Calculated properties

| crystal | functional | remark | Cahill–Pohl κ_min at 300 K [W m-1 K-1] | Cahill-Pohl minimum thermal conductivity at high temperature [W m-1 K-1] | longitudinal speed of sound [km/s] | transverse sound velocity [km/s] |
|---|---|---|---|---|---|---|
| amorphous Si41Se59 | r²SCAN+rVV10 | a learned potential made the glass; its conductivities tend to be high | 0.33 | 0.33 | 2.73 | 1.51 |
| amorphous Al oxynitride with 50% N | r²SCAN+rVV10 | a learned potential made the glass | 1.5 | 2.2 | 9.11 | 5.08 |
| a-Sb–P–Te (30 at.% Sb, 8 at.% P and 62 at.% Te) | r²SCAN+rVV10 | a learned potential made the glass; its conductivities tend to be high | 0.25 | 0.25 | 2.30 | 1.21 |
| a-SiMgOx (Si:Mg = 66:34) | r²SCAN+rVV10 | a learned potential made the glass | 1.2 | 1.4 | 6.32 | 3.65 |
| a-Hf-Lu-Al-O-N (cation ratio Hf:Lu:Al = 73:16:11, N/(N+O) = 0.5) | r²SCAN+rVV10 | a learned potential made the glass | 0.89 | 0.98 | 4.71 | 2.48 |
| a-TaSiGaOx (Ta:Si:Ga = 71:24:5) | r²SCAN+rVV10 | a learned potential made the glass | 0.72 | 0.77 | 3.83 | 2.15 |
| a-Si0.299B0.377N0.325:H (23 at.% H, ρ = 1.845 g/cm³) | r²SCAN+rVV10 | a learned potential made the glass | 1.3 | 1.7 | 7.39 | 4.19 |
| a-Ge–Si–As–Te (16 at.% Ge, 13 at.% Si, 29 at.% As and 42 at.% Te) | r²SCAN+rVV10 | a learned potential made the glass; its conductivities tend to be high | 0.29 | 0.30 | 2.51 | 1.40 |
| a-SiBOx (Si:B = 91:9) | r²SCAN+rVV10 | a learned potential made the glass; the cells have voids | 1.0 | 1.2 | 5.88 | 3.44 |
| amorphous As10Se90 | r²SCAN+rVV10 | a learned potential made the glass; its conductivities tend to be high | 0.23 | 0.23 | 1.97 | 1.07 |
| amorphous La62Si23Hf9Al6 oxide | r²SCAN+rVV10 | a learned potential made the glass | 0.79 | 0.86 | 4.73 | 2.38 |
| a-Ge–Te–Se (30 at.% Ge, 43 at.% Te and 27 at.% Se) | r²SCAN+rVV10 | a learned potential made the glass; its conductivities tend to be high | 0.25 | 0.25 | 2.22 | 1.23 |